{"compound": "NiAl(110)–Ta₂C(0001) interface", "method": "r2SCAN+rVV10", "work of separation [J/m²]": 4.43, "work of adhesion (at most twice the metal's surface energy) [J/m²]": 4.00, "contact angle [degrees]": 0, "spacing [Å]": 2.15}
{"compound": "Ru(0001) with an AcH₂(111) overlayer", "method": "r2SCAN+rVV10", "work of separation [J/m²]": 2.61, "shortest distance across [Å]": 1.77, "contact potential [eV]": -2.78}
{"compound": "BaS(100) with a PbClF(001) overlayer", "method": "r2SCAN+rVV10", "work of separation [J/m²]": 0.356, "shortest distance across [Å]": 2.71, "interface dipole [eV]": 1.42}
{"compound": "fcc Co(111) with a Pt(111) overlayer", "method": "r2SCAN+rVV10", "work of separation [J/m²]": 4.67, "shortest distance across [Å]": 2.39, "contact potential [eV]": 0.565}
{"compound": "Pb(111)–PbF₂(111) interface", "method": "r2SCAN+rVV10", "remark": "this method failed a lab check: a work of adhesion's change between two substrates", "work of separation [J/m²]": 0.37, "work of adhesion (at most twice the metal's surface energy) [J/m²]": 0.37, "contact angle [degrees]": 101}
{"compound": "TiPtGe(110) with a SiC(110) (F-43m) overlayer", "method": "r2SCAN+rVV10", "work of separation [J/m²]": 3.32, "shortest distance across [Å]": 2.07, "interface dipole [eV]": 0.821}
{"compound": "CdCN₂(01-12) with an AlGa₃N₄(010) [wurtzite (11-20)] overlayer", "method": "r2SCAN+rVV10", "work of separation [J/m²]": 1.02, "shortest distance across [Å]": 1.92, "interface dipole [eV]": 1.45}
{"compound": "PrSF(001) with a TiSi₂(001) (Fddd) overlayer", "method": "r2SCAN+rVV10", "remark": "this method failed a lab check: work of separation", "work of separation [J/m²]": 1.18}
{"compound": "B₆O(0001) with a Mg₂Sn(111) overlayer", "method": "r2SCAN+rVV10", "work of separation [J/m²]": 1.80, "shortest distance across [Å]": 2.22, "interface dipole [eV]": -2.07}
{"compound": "In(101)–SrMoO₃(110) interface", "method": "r2SCAN+rVV10", "work of separation [J/m²]": 0.98, "work of adhesion (at most twice the metal's surface energy) [J/m²]": 0.98, "contact angle [degrees]": 26, "spacing [Å]": 2.24}
{"compound": "SnO₂(100) with a tetragonal MoO₂(001) overlayer, fit 3", "method": "r2SCAN+rVV10", "remark": "this method failed a lab check: work of separation", "work of separation [J/m²]": 1.93}
{"compound": "Sr₃SiO(100) with a ScAlN₂(110) [wurtzite (10-10)] overlayer", "method": "r2SCAN+rVV10", "work of separation [J/m²]": 1.39, "shortest distance across [Å]": 2.56, "interface dipole [eV]": 0.19}
{"compound": "Ir(111)–C49-structured TiSi₂(010) interface", "method": "r2SCAN+rVV10", "remark": "this method failed its lab check", "work of separation [J/m²]": 4.56, "work of adhesion (at most twice the metal's surface energy) [J/m²]": 4.56, "contact angle [degrees]": 55}
{"compound": "P6/mmm AlB2(0001) on P63/mmc Zr2InN(0001)", "method": "r2SCAN+rVV10", "work of separation [J/m²]": 5.19, "shortest distance across [Å]": 2.30, "contact potential [eV]": 1.42}
{"compound": "AlB2-type YSi₂(10-10) with a NdSb(100) overlayer", "method": "r2SCAN+rVV10", "work of separation [J/m²]": 1.02, "shortest distance across [Å]": 2.72, "contact potential [eV]": -0.613}
{"compound": "CuBr(110) with a GaAs(110) overlayer", "method": "r2SCAN+rVV10", "work of separation [J/m²]": 0.91, "shortest distance across [Å]": 2.29, "interface dipole [eV]": -0.14}
{"compound": "Mn₅Ge₃(0001) with a Nb₃Pt(111) overlayer", "method": "r2SCAN+rVV10", "work of separation [J/m²]": 3.92, "shortest distance across [Å]": 2.43, "contact potential [eV]": 0.197}
{"compound": "SnSe(100) (Pnma) with a monoclinic MoO₂(010) overlayer", "method": "r2SCAN+rVV10", "remark": "this method failed a lab check: work of separation", "work of separation [J/m²]": 0.35}
{"compound": "CaPtO₃(110) with a PdCoO₂(0001) overlayer", "method": "r2SCAN+rVV10", "remark": "this method failed a lab check: work of separation", "work of separation [J/m²]": 3.60}
{"compound": "I4/mmm Cs2HgO2(001) on I4/mmm SnF4(001)", "method": "r2SCAN+rVV10", "work of separation [J/m²]": 0.38, "shortest distance across [Å]": 2.90, "interface dipole [eV]": -3.93}
{"compound": "SrSn(010) with an In(101) overlayer", "method": "r2SCAN+rVV10", "work of separation [J/m²]": 1.03, "shortest distance across [Å]": 3.03, "contact potential [eV]": 1.86}
{"compound": "CoCr₂O₄(111) with a Mo₂GaC(0001) overlayer", "method": "r2SCAN+rVV10", "remark": "this method failed a lab check: work of separation", "work of separation [J/m²]": 2.53}
{"compound": "BaSiF₆(10-10) with a Fe₂B(001) overlayer", "method": "r2SCAN+rVV10", "remark": "this method failed a lab check: work of separation", "work of separation [J/m²]": 0.25}
{"compound": "FeAl₃Si₂(001) with a K(100) overlayer", "method": "r2SCAN+rVV10", "work of separation [J/m²]": 1.34, "shortest distance across [Å]": 3.40, "contact potential [eV]": -2.53}
{"compound": "Bi₂MoO₆(100) with a MoSe₂(0001) overlayer", "method": "r2SCAN+rVV10", "work of separation [J/m²]": 0.35, "shortest distance across [Å]": 2.98, "interface dipole [eV]": -0.37}
{"compound": "AlO₂H(100) with a MgSe(100) overlayer", "method": "r2SCAN+rVV10", "work of separation [J/m²]": 0.33, "shortest distance across [Å]": 2.21, "interface dipole [eV]": 0.32}
{"compound": "RuS₂(100) with a MgSe(100) overlayer", "method": "r2SCAN+rVV10", "work of separation [J/m²]": 1.43, "shortest distance across [Å]": 2.47, "interface dipole [eV]": -0.987}
{"compound": "Fm-3m Cu(100) on Pnma NdScO3(101)", "method": "r2SCAN+rVV10", "remark": "this method failed a lab check: work of separation", "work of separation [J/m²]": 1.35}
{"compound": "HfS₂(0001) with a SrSn(001) overlayer", "method": "r2SCAN+rVV10", "remark": "this method failed a lab check: work of separation", "work of separation [J/m²]": 0.68}
{"compound": "BP(110) with a Sn(101) overlayer", "method": "r2SCAN+rVV10", "remark": "this method failed a lab check: work of separation", "work of separation [J/m²]": 1.42}
{"compound": "hexagonal MoS₂(0001) with a Si₃Ge(112) [diamond structure (110)] overlayer", "method": "r2SCAN+rVV10", "work of separation [J/m²]": 0.26, "shortest distance across [Å]": 2.47, "interface dipole [eV]": -0.23}
{"compound": "NiGe(101) with an IrO₂(100) overlayer, fit 3", "method": "r2SCAN+rVV10", "work of separation [J/m²]": 2.64, "shortest distance across [Å]": 1.77, "contact potential [eV]": 1.43}